Simulation summary

HSE06+D3 predicts that chalcopyrite LiGaTe2 in I-42d has an E$_{form}$ of -0.71 eV atom⁻¹.

PET-OMat-S+D3(BJ) (machine-learned potential) predicts that GaAsSSe3 in P1 (remark: without LO-TO splitting) has a highest optical phonon frequency at Γ of 363 cm^-1.

DFT-r2SCAN gives BiRuO$_4$ in P2$_1$/c a dE_g/dP of -14.1 meV/GPa, a computed slope of E$_g$ versus the natural logarithm of volume of 1.98 eV, a computed volume deformation potential of the minimum direct band gap of 1.41 eV, a logarithmic derivative of the magnetic moment with respect to volume of 0.65 and a bulk modulus of 140 GPa.

r²SCAN+rVV10 with HSE06 band edges predicts that the MoSi$_2$(101)/LaSeF(10$\bar{1}$0) interface (remark: this method failed a lab check: a barrier's change between two metals on one substrate) has a Schottky barrier Φ$_n$ of 0.54 eV and a Schottky barrier Φ$_p$ of 1.91 eV.

r²SCAN+U gives Ca$_2$MnF$_6$ in P4$_2$/mnm a G of 25.5 GPa, an E of 69.1 GPa, a Poisson's ratio σ of 0.35, a mass per unit volume of 3.08 g/cm3, a bulk modulus of 77.6 GPa and a universal anisotropy index A^U of 3.7.

r²SCAN+U gives MgV$_4$O$_{10}$ in Amm2 a magnesium phonon band centre of 303 cm^-1, a vanadium phonon band centre of 368 cm^-1 and an oxygen phonon band centre of 446 cm^-1.

DFT-PBEsol gives Hf$_3$SiC in Pm$\bar{3}$m a minimum optical phonon frequency ω$_{min}$ at the Γ point (imaginary modes negative) of 36.58 cm^-1.

rev-vdW-DF2 gives Y$_3$C$_{12}$P$_2$ in P$\bar{3}$m1 a net magnetization of 0.00 μ_B/atom.

DFT-HSE06 predicts that SrPd$_3$Sn$_2$ in P6/mmm has a computed band gap E$_g$ of 0.00 eV.

PBEsol+DMFT predicts that vanadium triiodide (VI$_3$) in C2/m has a largest paramagnetic-state d-shell local moment at long times of 2.167 μ_B and a largest instantaneous d-shell moment m$_{inst}$ of 2.444 μ_B.

DFT-r2SCAN gives Ti$_2$Pd$_2$Cu$_2$GaAl in P$\bar{4}$m2 a real dielectric function ε$_1$(633 nm) of 3.1 and an imaginary part of the dielectric function at 633 nm of 15.

MACE-MPA-0 (machine-learned potential) gives InGaTe2 in P4/mmm (at 3 GPa) an atomic volume of 26.9 Å³/atom.